{"formula": "Zr3SiO8", "sg": "I-42m", "case": "native Si interstitial (Si(i))", "xc": "HSE06", "remark": "further charges may be stable", "transition level (4+/2+) above Ev [eV]": 4.38, "transition level (4+/2+) below Ec [eV]": 1.28, "transition level (2+/0) above Ev [eV]": 4.52, "transition level (2+/0) below Ec [eV]": 1.14}
{"formula": "YAG (Al5Y3O12)", "sg": "Ia-3d", "case": "Ru at the Y position (Ru(Y))", "xc": "DD-RSH-CAM", "triple donor level (3+/2+) above Ev [eV]": 0.16, "triple donor level (3+/2+) below Ec [eV]": 7.99, "double donor level (2+/+) above Ev [eV]": 1.82, "double donor level (2+/+) below Ec [eV]": 6.33, "donor level (+/0) above Ev [eV]": 2.88, "donor level (+/0) below Ec [eV]": 5.26}
{"formula": "MoW2Se2S4", "sg": "P-6m2", "case": "W vacancy (V(W))", "xc": "r2SCAN+rVV10 with HSE06 band edges", "remark": "further charges may be stable", "acceptor level (0/−) above Ev [eV]": 0.36, "acceptor level (0/−) below Ec [eV]": 1.12, "transition level (−/3−) above Ev [eV]": 0.89, "transition level (−/3−) below Ec [eV]": 0.58}
{"formula": "Ga2TeS2", "sg": "I4_1md", "case": "Te vacancy (V(Te))", "xc": "HSE06", "remark": "further charges may be stable", "transition level (2+/0) above Ev [eV]": 0.38, "transition level (2+/0) below Ec [eV]": 2.64, "acceptor level (0/−) above Ev [eV]": 1.87, "acceptor level (0/−) below Ec [eV]": 1.15, "double acceptor level (−/2−) above Ev [eV]": 2.12, "double acceptor level (−/2−) below Ec [eV]": 0.90}
{"formula": "amorphous Al2O3", "case": "Hf on Al's site, mean over sites", "xc": "r2SCAN", "remark": "the same calculation in HSE06 failed its lab check; a learned potential made the glass", "donor level (+/0) above Ev [eV]": 4.11, "acceptor level (0/−) above Ev [eV]": 4.00, "transition level (+/−) above Ev [eV]": 4.05}
{"formula": "WCa3O6", "sg": "R-3", "case": "Ni at the W position (Ni(W)), Wyckoff site 3a, x = 0, y = 0, z = 0", "xc": "HSE06", "transition level (3−/4−) above Ev [eV]": 4.39, "transition level (3−/4−) below Ec [eV]": 0.49}
{"formula": "amorphous ZrSiO4", "case": "Sb on Si's site, mean over sites", "xc": "r2SCAN", "remark": "the same calculation in HSE06 failed its lab check; a learned potential made the glass", "donor level (+/0) above Ev [eV]": 2.27, "acceptor level (0/−) above Ev [eV]": 1.41, "transition level (+/−) above Ev [eV]": 1.84}
{"formula": "15R-ZnS", "case": "Cl at the S position (Cl(S)), Wyckoff site 3a, x = 0, y = 0, z = 0.58", "xc": "HSE06", "remark": "further charges may be stable", "transition level (+/−) above Ev [eV]": 3.38, "transition level (+/−) below Ec [eV]": 0.04}
{"formula": "alpha-quartz SiO2", "case": "Na in an interstitial position neighboring B at the Si position (Na(i)–B(Si))", "xc": "r2SCAN", "remark": "the host may rearrange around B_Si–Na_i(-2); some electrons of B_Si–Na_i(-2) may be the host's own", "transition level (0/2−) above Ev [eV]": 6.58}
{"formula": "Sn7Ti3O20", "sg": "Cmmm", "case": "N at the O position (N(O)), 4h position, fractional coordinates 0.19, 0, 0.5", "xc": "r2SCAN with HSE06 band edges", "acceptor level (0/−) above Ev [eV]": 1.99, "acceptor level (0/−) below Ec [eV]": 1.72}
{"formula": "Cu2AgPS4", "sg": "Pmn2_1", "case": "vanadium at the Cu position", "xc": "r2SCAN with HSE06 band edges", "triple acceptor level (2−/3−) above Ev [eV]": 2.31, "triple acceptor level (2−/3−) below Ec [eV]": 0.11}
{"formula": "chalcopyrite SnMgAs2", "case": "O at the As position (O(As))", "xc": "HSE06", "donor level (+/0) above Ev [eV]": 0.32, "donor level (+/0) below Ec [eV]": 0.98, "acceptor level (0/−) above Ev [eV]": 0.86, "acceptor level (0/−) below Ec [eV]": 0.44}